Q: What does DFT-LDA give for SnPbSeTe (Pmm2)?
A: The unit cell volume is 117.9 Å³ and the number of formula units Z is 1.

Task: estimate the PBEsol+D3(BJ)-ATM result for zinc-blende HgSe (F-43m).
Answer: unit cell volume (Z = 4) 224.4 Å³

Q: What does HSE06 hybrid DFT give for delafossite AgInO2 (R-3m)?
A: The unit cell volume (hexagonal axes, 12 atoms) is 177.6 Å³.

Q: What does r2SCAN meta-GGA give for MoNiRu2 (P4/mmm)?
A: The unit cell volume is 52.88 Å³, the number of atoms in the cell is 4 and the volume per atom is 13.22 Å³.